(0001) La<sub>7</sub>Pd<sub>3</sub> surface (P6<sub>3</sub>mc, hexagonal), slab: large by RPBE → adsorption energy of H by RPBE -0.739 eV
(113) CrNi<sub>9</sub>Ge<sub>2</sub> surface (P4/mmm, tetragonal) by RPBE → adsorption energy of H by RPBE -0.70 eV, adsorption energy of S by RPBE -2.076 eV, adsorption energy of H less that of S by RPBE 1.37 eV
(010) Ni<sub>6</sub>GaGe<sub>2</sub>Sb surface (Pmc2<sub>1</sub>, orthorhombic), slab: large by RPBE → adsorption energy of H by RPBE -0.40 eV, adsorption energy of Cl by RPBE -0.59 eV, adsorption energy of H less that of Cl by RPBE 0.18 eV
(110) Pd<sub>2</sub>MnSn surface (Fm-3m, cubic) by RPBE → adsorption energy of H by RPBE -0.19 eV
(111) YRu<sub>2</sub>Zn<sub>20</sub> surface (Fd-3m, cubic) by RPBE → adsorption energy of H by RPBE -0.32 eV, adsorption energy of S by RPBE -1.75 eV, adsorption energy of H less that of S by RPBE 1.43 eV
(131) ZrSi2-type HfGe<sub>2</sub> surface by RPBE → adsorption energy of H by RPBE -0.03 eV
vasilite (Pd<sub>16</sub>S<sub>7</sub>), (111) face by RPBE → adsorption energy of H by RPBE -0.22 eV, adsorption energy of OH by RPBE 0.47 eV, adsorption energy of H less that of OH by RPBE -0.69 eV